monoclinic Hg3NpSe2Cl6 [C2/m] by r2SCAN+rVV10 -> energy above hull 37 meV/atom, cohesive energy 2.92 eV/atom, density 5.90 g/cm³, formation energy with spin-orbit coupling -1.218 eV/atom
tetragonal Ba6Cu3N5 [P42mc] by DFT-r2SCAN -> energy above hull 7 meV/atom, cohesive energy 3.95 eV/atom, density 5.71 g/cm³
monoclinic Tl3AlS3 [P21/c] by r2SCAN+rVV10 -> energy above hull 22 meV/atom, cohesive energy 3.62 eV/atom, density 6.56 g/cm³, formation energy with spin-orbit coupling -0.695 eV/atom
C6H5CuN4O2S [P21/c] by r2SCAN+rVV10 -> energy above hull 360 meV/atom, cohesive energy 4.81 eV/atom, density 2.13 g/cm³